DFT results

Zr₈GeSi₇ in P2₁/m
functional: r²SCAN
total magnetic moment: 0.00 μB per formula unit